Calculated properties

1. Ag2(NH3)(N5)2 [P21/c]: r2SCAN shifted to the HSE06 gap onset of direct absorption at 1 per μm 4.94 eV, calculated onset above band gap 0.04 eV, onset of direct absorption at 10 per μm 5.45 eV, direct absorption at 589 nm 0.00 per μm, efficiency of an ideal solar cell 0.5 μm thick by direct absorption 0.0 %
2. CsK2HgCl5 [Immm]: r2SCAN+rVV10 shifted to the HSE06 gap onset of direct absorption at 1 per μm 4.02 eV, calculated onset above band gap 0.81 eV, onset of direct absorption at 10 per μm 4.69 eV, direct absorption at 589 nm 0.00 per μm, efficiency of an ideal solar cell 0.5 μm thick by direct absorption 0.0 %
3. C7H10OS4Si [P-1]: r2SCAN+rVV10 shifted to the HSE06 gap onset of direct absorption at 1 per μm 3.89 eV, calculated onset above band gap 0.12 eV, onset of direct absorption at 10 per μm 4.00 eV, direct absorption at 589 nm 0.00 per μm, efficiency of an ideal solar cell 0.5 μm thick by direct absorption 0.1 %
4. C4H10N4O2 [P-1]: r2SCAN+rVV10 shifted to the HSE06 gap onset of direct absorption at 1 per μm 6.84 eV, calculated onset above band gap 0.46 eV, onset of direct absorption at 10 per μm 6.94 eV, direct absorption at 589 nm 0.00 per μm, efficiency of an ideal solar cell 0.5 μm thick by direct absorption 0.0 %
5. K3Ca2BiO6 [C2/m]: r2SCAN shifted to the HSE06 gap onset of direct absorption at 1 per μm 3.47 eV, calculated onset above band gap 0.13 eV, onset of direct absorption at 10 per μm 3.75 eV, direct absorption at 589 nm 0.00 per μm, efficiency of an ideal solar cell 0.5 μm thick by direct absorption 1.3 %
6. Rb2CeCoO4 [I-4]: r2SCAN+U shifted to the HSE06 gap onset of direct absorption at 1 per μm 2.86 eV, calculated onset above band gap 0.09 eV, onset of direct absorption at 10 per μm 3.06 eV, direct absorption at 589 nm 0.00 per μm, efficiency of an ideal solar cell 0.5 μm thick by direct absorption 6.2 %
7. C5H6AgN3O2 [Fdd2]: r2SCAN+rVV10 shifted to the HSE06 gap onset of direct absorption at 1 per μm 3.05 eV, calculated onset above band gap 0.01 eV, onset of direct absorption at 10 per μm 4.16 eV, direct absorption at 589 nm 0.00 per μm, efficiency of an ideal solar cell 0.5 μm thick by direct absorption 3.2 %
8. C11H13N3O9Zn [P-1]: r2SCAN+rVV10 shifted to the HSE06 gap onset of direct absorption at 1 per μm 4.74 eV, calculated onset above band gap 0.11 eV, onset of direct absorption at 10 per μm 4.96 eV, direct absorption at 589 nm 0.00 per μm, efficiency of an ideal solar cell 0.5 μm thick by direct absorption 0.0 %
9. Li3DyEr2S6 [C2/m]: r2SCAN shifted to the HSE06 gap (remark: 4f levels left out) onset of direct absorption at 1 per μm 3.94 eV, calculated onset above band gap 1.05 eV, onset of direct absorption at 10 per μm 4.00 eV, direct absorption at 589 nm 0.00 per μm, efficiency of an ideal solar cell 0.5 μm thick by direct absorption 0.0 %
10. BaSr2SnO5 [Immm]: r2SCAN shifted to the HSE06 gap onset of direct absorption at 1 per μm 4.70 eV, calculated onset above band gap 0.38 eV, onset of direct absorption at 10 per μm 5.41 eV, direct absorption at 589 nm 0.00 per μm, efficiency of an ideal solar cell 0.5 μm thick by direct absorption 0.0 %
11. K2FeO4 [Pnma]: r2SCAN+U shifted to the HSE06 gap onset of direct absorption at 1 per μm 3.53 eV, calculated onset above band gap 0.02 eV, onset of direct absorption at 10 per μm 3.67 eV, direct absorption at 589 nm 0.00 per μm, efficiency of an ideal solar cell 0.5 μm thick by direct absorption 1.2 %
12. C10H10Li2O8S2 [P21/c]: r2SCAN+rVV10 shifted to the HSE06 gap onset of direct absorption at 1 per μm 3.80 eV, calculated onset above band gap 0.00 eV, onset of direct absorption at 10 per μm 4.00 eV, direct absorption at 589 nm 0.00 per μm, efficiency of an ideal solar cell 0.5 μm thick by direct absorption 0.2 %
13. ZnCoAs2O7 [P21/c]: r2SCAN+U shifted to the HSE06 gap onset of direct absorption at 1 per μm 4.29 eV, calculated onset above band gap 0.78 eV, onset of direct absorption at 10 per μm 5.42 eV, direct absorption at 589 nm 0.00 per μm, efficiency of an ideal solar cell 0.5 μm thick by direct absorption 0.2 %
14. Rb2ZrCl2F4 [C2/m]: r2SCAN shifted to the HSE06 gap onset of direct absorption at 1 per μm 6.71 eV, calculated onset above band gap 0.05 eV, onset of direct absorption at 10 per μm 6.75 eV, direct absorption at 589 nm 0.00 per μm, efficiency of an ideal solar cell 0.5 μm thick by direct absorption 0.0 %
15. BaP2TeO8 [R32]: r2SCAN shifted to the HSE06 gap+SOC onset of direct absorption at 1 per μm 4.18 eV, calculated onset above band gap 0.12 eV, onset of direct absorption at 10 per μm 4.18 eV, direct absorption at 589 nm 0.00 per μm, efficiency of an ideal solar cell 0.5 μm thick by direct absorption 0.0 %
16. Cu3B2P2O9(HPO4)(OH)2 [Cc]: r2SCAN shifted to the HSE06 gap onset of direct absorption at 1 per μm 3.77 eV, calculated onset above band gap 0.06 eV, onset of direct absorption at 10 per μm 4.58 eV, direct absorption at 589 nm 0.00 per μm, efficiency of an ideal solar cell 0.5 μm thick by direct absorption 0.3 %
17. Cs2SrCrCl6 [I4/mmm]: r2SCAN+U+rVV10 shifted to the HSE06 gap onset of direct absorption at 1 per μm 3.25 eV, calculated onset above band gap 0.18 eV, onset of direct absorption at 10 per μm 6.35 eV, direct absorption at 589 nm 0.00 per μm, efficiency of an ideal solar cell 0.5 μm thick by direct absorption 1.1 %
18. SrHgGeS4 [Ama2]: r2SCAN+rVV10 shifted to the HSE06 gap onset of direct absorption at 1 per μm 3.40 eV, calculated onset above band gap 0.50 eV, onset of direct absorption at 10 per μm 3.63 eV, direct absorption at 589 nm 0.00 per μm, efficiency of an ideal solar cell 0.5 μm thick by direct absorption 1.8 %
19. NaGaNb(PO4)3 [R3c]: r2SCAN shifted to the HSE06 gap onset of direct absorption at 1 per μm 4.49 eV, calculated onset above band gap 0.22 eV, onset of direct absorption at 10 per μm 4.77 eV, direct absorption at 589 nm 0.00 per μm, efficiency of an ideal solar cell 0.5 μm thick by direct absorption 0.0 %
20. KLuGe2O6 [C2/c]: r2SCAN shifted to the HSE06 gap onset of direct absorption at 1 per μm 5.64 eV, calculated onset above band gap 0.27 eV, onset of direct absorption at 10 per μm 6.55 eV, direct absorption at 589 nm 0.00 per μm, efficiency of an ideal solar cell 0.5 μm thick by direct absorption 0.0 %
21. CsCa2Cl5 [Immm]: r2SCAN+rVV10 shifted to the HSE06 gap onset of direct absorption at 1 per μm 6.78 eV, calculated onset above band gap 0.65 eV, onset of direct absorption at 10 per μm 7.40 eV, direct absorption at 589 nm 0.00 per μm, efficiency of an ideal solar cell 0.5 μm thick by direct absorption 0.0 %
22. BaCaAs2O7 [P-1]: r2SCAN shifted to the HSE06 gap onset of direct absorption at 1 per μm 6.16 eV, calculated onset above band gap 0.39 eV, onset of direct absorption at 10 per μm 6.67 eV, direct absorption at 589 nm 0.00 per μm, efficiency of an ideal solar cell 0.5 μm thick by direct absorption 0.0 %
23. jeppeite (K2Ti6O13) [C2/m]: r2SCAN shifted to the HSE06 gap onset of direct absorption at 1 per μm 4.56 eV, calculated onset above band gap 0.07 eV, onset of direct absorption at 10 per μm 4.72 eV, direct absorption at 589 nm 0.00 per μm, efficiency of an ideal solar cell 0.5 μm thick by direct absorption 0.0 %
24. C8H7CoN3O2S2 [P-1]: r2SCAN+rVV10 shifted to the HSE06 gap onset of direct absorption at 1 per μm 3.62 eV, calculated onset above band gap 0.06 eV, onset of direct absorption at 10 per μm 4.91 eV, direct absorption at 589 nm 0.00 per μm, efficiency of an ideal solar cell 0.5 μm thick by direct absorption 0.7 %